First-principles data

Calculations on ScNiIn (P-62m) with r2SCAN meta-GGA yield a mean Sc Bader volume of 11.6 Å^3, a mean Ni Bader volume of 19.2 Å^3 and a mean In Bader volume of 22.2 Å^3.

Calculations on La4Bi2O9 (P1) with r2SCAN meta-GGA yield a mean La Bader volume of 21.0 Å^3, a mean Bi Bader volume of 27.2 Å^3 and a mean O Bader volume of 17.5 Å^3.

Calculations on CaBiRhO6 (P-31c) with r2SCAN meta-GGA yield a mean Ca Bader volume of 12.3 Å^3, a mean Bi Bader volume of 13.5 Å^3, a mean Rh Bader volume of 10.0 Å^3 and a mean O Bader volume of 14.5 Å^3.

With r2SCAN meta-GGA, we obtain for Ti6Fe5Co (Cmmm) a mean Ti Bader volume of 9.6 Å^3, a mean Fe Bader volume of 16.2 Å^3 and a mean Co Bader volume of 16.1 Å^3.

With r2SCAN meta-GGA, we obtain for SrSeO4 (strontium selenate) (Cmce) a mean Sr Bader volume of 16.8 Å^3, a mean Se Bader volume of 8.1 Å^3 and a mean O Bader volume of 17.2 Å^3.

With r²SCAN+rVV10, we obtain for NbTe3 (Cmcm) a mean Nb Bader volume of 15.4 Å^3 and a mean Te Bader volume of 31.7 Å^3.

Calculations on Er3ONS2 (C2/m) with r2SCAN meta-GGA yield a mean Er Bader volume of 14.3 Å^3, a mean O Bader volume of 13.2 Å^3, a mean N Bader volume of 17.5 Å^3 and a mean S Bader volume of 28.5 Å^3.

Calculations on Tl2AgSbBr6 (P2_1/c) with r²SCAN+rVV10 yield a mean Tl Bader volume of 31.1 Å^3, a mean Ag Bader volume of 19.4 Å^3, a mean Sb Bader volume of 20.4 Å^3 and a mean Br Bader volume of 35.1 Å^3.

Calculations on Fr2NaMoBr6 (Fm-3m) with r²SCAN+U+rVV10 yield a mean Fr Bader volume of 42.0 Å^3, a mean Na Bader volume of 9.2 Å^3, a mean Mo Bader volume of 15.2 Å^3 and a mean Br Bader volume of 37.3 Å^3.

With r2SCAN meta-GGA, we obtain for Sr4V2O4(Se2O5)(SeO3)4 (Fdd2) a mean Sr Bader volume of 17.1 Å^3, a mean V Bader volume of 7.2 Å^3, a mean Se Bader volume of 15.9 Å^3 and a mean O Bader volume of 15.2 Å^3.

With r²SCAN+rVV10, we obtain for C7H3AgN2O6 (P2_1/c) a mean Ag Bader volume of 19.4 Å^3, a mean C Bader volume of 9.0 Å^3, a mean O Bader volume of 14.4 Å^3, a mean N Bader volume of 6.6 Å^3 and a mean H Bader volume of 4.3 Å^3.

With r2SCAN meta-GGA, we obtain for Sc2MgZr2 (P-3m1) a mean Sc Bader volume of 18.0 Å^3, a mean Mg Bader volume of 28.1 Å^3 and a mean Zr Bader volume of 27.9 Å^3.

Calculations on Sr3Rh7Cu2 (R-3m) with r2SCAN meta-GGA yield a mean Sr Bader volume of 16.7 Å^3, a mean Rh Bader volume of 19.6 Å^3 and a mean Cu Bader volume of 13.3 Å^3.

Calculations on CsTlZrF6 (P312) with r2SCAN meta-GGA yield a mean Cs Bader volume of 38.7 Å^3, a mean Tl Bader volume of 32.1 Å^3, a mean Zr Bader volume of 9.9 Å^3 and a mean F Bader volume of 18.4 Å^3.

With r2SCAN meta-GGA, we obtain for La2Ni5Cu12 (R-3m) a mean La Bader volume of 19.9 Å^3, a mean Ni Bader volume of 12.1 Å^3 and a mean Cu Bader volume of 13.1 Å^3.

Calculations on Fr2ZnBr4 (P2_1/m) with r²SCAN+rVV10 yield a mean Fr Bader volume of 43.8 Å^3, a mean Zn Bader volume of 13.5 Å^3 and a mean Br Bader volume of 41.7 Å^3.

Calculations on KHoIn2I6 (R3) with r²SCAN+rVV10 yield a mean K Bader volume of 22.2 Å^3, a mean Ho Bader volume of 16.9 Å^3, a mean In Bader volume of 34.1 Å^3 and a mean I Bader volume of 53.4 Å^3.

With r2SCAN meta-GGA, we obtain for Y3As2S (P-3m1) a mean Y Bader volume of 15.5 Å^3, a mean As Bader volume of 32.8 Å^3 and a mean S Bader volume of 29.1 Å^3.

With r²SCAN+rVV10, we obtain for Ra2CdO2Cl2 (C2/m) a mean Ra Bader volume of 29.9 Å^3, a mean Cd Bader volume of 19.3 Å^3, a mean O Bader volume of 16.5 Å^3 and a mean Cl Bader volume of 32.3 Å^3.

With r2SCAN meta-GGA, we obtain for Ba2ZnO2F2 (I4/mmm) a mean Ba Bader volume of 23.8 Å^3, a mean Zn Bader volume of 9.3 Å^3, a mean O Bader volume of 12.6 Å^3 and a mean F Bader volume of 16.3 Å^3.

With r2SCAN meta-GGA, we obtain for Sc2AgS (Cmcm) a mean Sc Bader volume of 11.8 Å^3, a mean Ag Bader volume of 28.0 Å^3 and a mean S Bader volume of 25.7 Å^3.

With r2SCAN meta-GGA, we obtain for Y4N3 (I4/mmm) a mean Y Bader volume of 15.8 Å^3 and a mean N Bader volume of 16.7 Å^3.

With r2SCAN meta-GGA, we obtain for MgHf (P-3m1) a mean Mg Bader volume of 16.4 Å^3 and a mean Hf Bader volume of 28.8 Å^3.

Calculations on CsTlNiBr6 (P312) with r²SCAN+U+rVV10 yield a mean Cs Bader volume of 39.4 Å^3, a mean Tl Bader volume of 19.5 Å^3, a mean Ni Bader volume of 11.2 Å^3 and a mean Br Bader volume of 37.1 Å^3.